When GaSr2Si [Amm2, orthorhombic] is calculated with r²SCAN+rVV10, the volume of the conventional unit cell is 232.4 Å³ and the number of atoms in the cell is 8.
When AgInGa4TeS3Se4 [Cm] is calculated with PBEsol, the volume of the conventional unit cell (28 atoms) is 685.9 Å³.
When TiNbC2 [R-3m] is calculated with PBE, the conventional cell volume (hexagonal axes) is 128.8 Å³, the number of formula units Z is 3 and the volume per atom is 10.73 Å³.
We ran r2SCAN on B2 PdY and found that its volume of the unit cell is 42.80 Å³, its number of formula units Z is 1 and its volume per atom is 21.40 Å³.
When CaZrGeO5 [P-1] is calculated with PBE, the cell volume (Z = 2) is 219.0 Å³.
We ran PET-MAD-S 1.6+D3(BJ) (machine-learned potential) on chalcopyrite silver gallium ditelluride and found that its unit cell volume (16 atoms) is 483.1 Å³ and its volume per atom is 30.19 Å³.
We ran SevenNet-0 (machine-learned potential) on NaIF2 [R-3m, rhombohedral] and found that its unit-cell volume (hexagonal axes, Z = 3) is 270.8 Å³.
When ordered TiW0.5Mo0.5C2 [C2/m, monoclinic] is calculated with r2SCAN, the cell volume is 162.9 Å³ and the number of atoms in the cell is 16.
We ran Stillinger-Weber (force field) on ZnCdSSe [P3m1, trigonal] and found that its unit cell volume is 94.39 Å³ and its number of formula units Z is 1.
We ran HSE12s on Sn3CGe2 [I-4m2, tetragonal] and found that its volume of the unit cell (12 atoms) is 285.5 Å³.
When Zr3Hf3GeSi2 [P-62m, hexagonal] is calculated with LDA, the unit cell volume is 167.6 Å³, the number of atoms in the cell is 9 and the volume per atom is 18.62 Å³.
We ran r2SCAN on Ni2Fr2Br3Cl3 [R-3m, rhombohedral] and found that its volume of the conventional unit cell (hexagonal axes) is 816.5 Å³, its number of formula units Z is 3 and its volume per atom is 27.22 Å³.
We ran TM on osmium(VI) oxide [P6/mmm, hexagonal] and found that its unit cell volume is 42.23 Å³ and its number of atoms in the cell is 4.
We ran PBEsol on SnRaF6 [R-3, rhombohedral] and found that its volume of the conventional unit cell (hexagonal axes, 24 atoms) is 367.7 Å³.
We ran r2SCAN on Ir9Rh2Fe [P4/mmm, tetragonal] and found that its volume of the conventional unit cell (12 atoms) is 167.6 Å³.
We ran PBEsol on Al6NiCu5 [P2/m, monoclinic] and found that its unit cell volume is 152.4 Å³ and its number of atoms in the cell is 12.
When SiGe [Cm, monoclinic] is calculated with RPBE, the cell volume V is 275.4 Å³ and the number of formula units Z is 6.
We ran LDA on Al4Si [I4/m] and found that its unit-cell volume is 154.2 Å³ and its number of atoms in the cell is 10.
We ran r2SCAN on Pt5Sc3 [Cmmm, orthorhombic] and found that its unit cell volume (16 atoms) is 267.2 Å³ and its volume per atom is 16.70 Å³.
We ran PBE+D3(BJ) on antifluorite disodium telluride and found that its unit cell volume (12 atoms) is 371.2 Å³ and its volume per atom is 30.93 Å³.
When Sr4LaZn [P4/mmm] is calculated with r²SCAN+SOC, the unit-cell volume is 259.5 Å³ and the number of formula units Z is 1.
When Al3MnN4 [P-43m, cubic] is calculated with r2SCAN, the conventional cell volume is 86.16 Å³ and the number of atoms in the cell is 8.
We ran r²SCAN+D3(BJ) on C16H10O4S10 [P-1] and found that its unit cell volume (80 atoms) is 1061 Å³.
We ran r2SCAN on Mo3AsP2 [P-6m2, hexagonal] and found that its unit-cell volume is 89.80 Å³ and its number of formula units Z is 1.
When Nd5Mg2 [C2/c] is calculated with r2SCAN, the cell volume (28 atoms) is 897.1 Å³ and the volume per atom is 32.04 Å³.
We ran PET-OMat-S (machine-learned potential) on ScGe2SbS5 [Cm] and found that its unit cell volume (18 atoms) is 424.0 Å³.
When Cu2NiPd2 [P4/mmm, tetragonal] is calculated with PBE, the unit cell volume is 131.6 Å³, the number of formula units Z is 2 and the volume per atom is 13.16 Å³.
We ran r2SCAN on CaNa2O [P4/nmm, tetragonal] and found that its unit cell volume (Z = 4) is 384.5 Å³ and its volume per atom is 24.03 Å³.
When Pt2CsTe3 [R-3m, rhombohedral] is calculated with BLYP, the volume of the unit cell (hexagonal axes) is 1312 Å³ and the number of formula units Z is 6.
When AgCuNi12Pd2 [Cmmm, orthorhombic] is calculated with r2SCAN, the unit cell volume (32 atoms) is 373.2 Å³ and the volume per atom is 11.66 Å³.
We ran TM on In4Al3PAs6 [R3m] and found that its unit cell volume (hexagonal axes) is 1059 Å³ and its number of formula units Z is 3.
We ran PBEsol on Au2MgBa [R-3m, rhombohedral] and found that its cell volume (hexagonal axes, Z = 3) is 312.3 Å³.